| Compound | Symmetry | Functional | Result |
|---|---|---|---|
| Ti3SeS2 | Cm | CHGNet 0.3.0 (machine-learned potential) | unit cell volume 189.1 Å³; number of atoms in the cell 12 |
| BaCaAl8 | Cmmm | MACE-MPA-0 (machine-learned potential) | unit-cell volume 448.3 Å³; number of formula units Z 2 |
| LiLa2NiO6 | R-3 | DFT-r2SCAN | cell volume V (hexagonal axes) 332.4 Å³; number of formula units Z 3 |
| GaInBa2O5 | Ima2 | MACE-MPA-0 (machine-learned potential) | volume of the conventional unit cell (36 atoms) 592.5 Å³ |
| FeSc6Sb2 | P-62m | WC | cell volume V 191.3 Å³; number of atoms in the cell 9 |
| Zn5Cu3Y2 | P-4m2 | DFT-r2SCAN | cell volume V 168.8 Å³; number of formula units Z 1 |
| Al3AgSr2Ge4 | P-4m2 | DFT-r2SCAN | unit cell volume 216.3 Å³; number of atoms in the cell 10 |
| FrKMnF5 | Pmmm | DFT-HSE06 | unit cell volume (Z = 1) 163.9 Å³ |
| AlIn2MnO6 | P-6m2 | DFT-r2SCAN | unit-cell volume 112.0 Å³; number of atoms in the cell 10 |
| Ni3Y | Pm-3m | DFT (LDA) | volume of the unit cell (Z = 1) 52.49 Å³ |
| AlTa4C3 MAX phase | - | r2SCAN+rVV10 | unit cell volume (16 atoms) 202.2 Å³ |
| thiospinel Ti2CuS4 | Fd-3m | r2SCAN+rVV10 | cell volume V (Z = 8) 983.9 Å³ |